First-principles data

DFT-r2SCAN gives SrPtTeO6 in P312 (at 300 K) a median heat-carrier MFP of 37 nm, a v_median of heat-carrying phonons of 2.6 km/s and a median heat-carrier lifetime of 15 ps.
DFT-PBEsol gives VPd7 in Fm-3m an electronic density of states near the Fermi level (within about 0.2 eV) of 1.466 states/eV per atom, a spin polarization around the Fermi energy of 27.71 %, a G_VRH of 72.88 GPa, a Young's modulus (Voigt–Reuss–Hill average) of 194.9 GPa, a C11 of 255.7 GPa and a C12 of 171.6 GPa.
at 0 K, r2SCAN+rVV10 gives zinc blende gallium arsenide in F-43m a largest clamped electro-optic coefficient of 2.50 pm/V, a constant-strain EO figure of merit n³r in the most favorable direction of 97.1 pm/V and a maximum clamped n³r/ε (ε along the applied field) of 7.27 pm/V.
r2SCAN+rVV10 gives CrSbTe4 in C2/m a number of electrons in occupied 3d states per Cr atom of 4.9, a Cr 3d-band center vs. EF (occupied states) of -2.01 eV, a number of electrons in occupied 5s states per Sb atom of 1.8, a Sb 5s-band center vs. EF (occupied states) of -9.33 eV, a number of electrons in occupied 5p states per Sb atom of 2.9 and a number of electrons in occupied 5s states per Te atom of 1.9.